DFT results

r²SCAN+rVV10 run on lanthanum molybdenum oxide (LaMoO4) (P2_1/c, #14) finished: cell volume = 317.8 Å³, number of atoms in the cell = 24
PBEsol run on W2Si (I4/mcm) finished: cell volume = 171.7 Å³, number of atoms in the cell = 12
PBEsol run on Ta5WPt2 (P-4m2) finished: cell volume = 133.5 Å³, number of atoms in the cell = 8
SevenNet-l3i5 (machine-learned potential) run on zirconium chromium nitride (Zr4CrN5) (I4/m, #87) finished: cell volume (Z = 2) = 234.4 Å³, volume per atom = 11.72 Å³
PBEsol run on nickel palladium boride (NiPd7B4) (Cm, #8) finished: cell volume (Z = 2) = 289.9 Å³
PBEsol run on strontium palladium oxide (SrPdO3) (P6_3/mmc, #194) finished: cell volume (Z = 2) = 133.9 Å³, volume per atom = 13.39 Å³
MACE-MPA-0 (machine-learned potential) run on BeAu4S6 (R-3m) finished: cell volume (hexagonal axes) = 761.1 Å³, number of formula units Z = 3
r²SCAN run on Mn-Fe-Ru-Al compound MnFeRuAl (F-43m, #216) finished: cell volume = 205.8 Å³, number of atoms in the cell = 16
r²SCAN run on Tl2Ag2SeS (P4mm) finished: cell volume = 149.2 Å³, number of formula units Z = 1
PET-OMat-S (machine-learned potential) run on titanium platinum silicide (Ti3Pt2Si) (P4/mmm, #123) finished: cell volume = 90.93 Å³, number of atoms in the cell = 6
PBEsol run on strontium platinum oxide (SrPtO3) (P6_3mc, #186) finished: cell volume (Z = 2) = 143.1 Å³
r²SCAN+rVV10 run on copper indium selenide (CuIn2Se4) (C2/m, #12) finished: cell volume (Z = 2) = 328.7 Å³, volume per atom = 23.48 Å³